DFT results

Cs3Te2OF10 (I4/mmm) | HSE06 | calculated band-gap energy: 1.1 eV
SrMgAu2Sn2 (P-3m1), on the lattice of SrMgAu2Ga2 | r²SCAN | lowest optical phonon frequency at Γ (imaginary shown as negative): 54.92 cm-1
SbAsTe3 (C2/m), holes | HSE06 + SOC | Seebeck coefficient (1e+18 cm⁻³ doping, 600 K): 111 μV K⁻¹ | Seebeck coefficient (1e+19 cm⁻³ doping, 600 K): 305 μV K⁻¹ | Seebeck coefficient (1e+20 cm⁻³ doping, 600 K): 170 μV K⁻¹ | Seebeck coefficient (1e+21 cm⁻³ doping, 600 K): 92 μV K⁻¹
Ca2PtO4 (No. 55), 600 K | r²SCAN | lattice contribution to the thermal conductivity parallel to a: 4.1 W/(m K) | b-direction phonon thermal conductivity kph: 5.1 W/(m K) | lattice thermal conductivity along the c axis: 13 W/(m K)
Ba2Pd3In4Sn (P-4m2) | r²SCAN | hyperbolic bandwidth: 0.00 eV | average interband ε₂ between 800 and 2500 nm: 39
ErAl3 (No. 166) | r²SCAN | plasma frequency: 4.01 eV | rms band velocity at the Fermi level: 6.59 ×10⁵ m/s | figure of merit ρ0λ: 21.5 ×10⁻¹⁶ Ω m² | lowest free-carrier plasma energy: 3.94 eV | ħω_p (max): 4.15 eV | ρλ product along the best axis: 20.2 ×10⁻¹⁶ Ω m²
Hf4TlGaPbN2 (No. 31), compare: mixture | LDA | volume V calculated within the local density approximation (LDA): 16.85 Å³/atom | energy of formation ΔEf (DFT-LDA): -1.068 eV per atom
CaFe3O5 (Cmcm), (001) surface, ending in half a plane of Fe over O | r2SCAN+U | atom-projected moment m of the Fe atoms closest to the surface: 3.22 Bohr magnetons
Ba2MgSnSe5 (No. 36), 119Sn Mössbauer spectrum | r2SCAN+rVV10 | δIS (Sn, rel. to CaSnO3 or SnO2): 1.62 mm/s | electric quadrupole splitting at the tin nucleus: -0.51 mm/s | electric field gradient Vzz at Sn: 5.50 ×10²¹ V/m² | asymmetry parameter η of the Sn EFG tensor: 0.88
Tb2Ru2O7 (Fd-3m) | r²SCAN | average on-site plus induced spin moment μs per Ru: 1.86 Bohr magnetons
SrAg2Au (No. 63) | r²SCAN | real permittivity ε′ at 633 nm: -9.2 | Im(ε) at 633 nm: 14
IrCuZn6 (No. 25), neutral Cu-site vacancy (V_Cu), 32-atom supercell | GGA-PBEsol | near-Fermi-level density of states (DOS, window half-width ≈ 0.4 eV): 0.311 states/eV per atom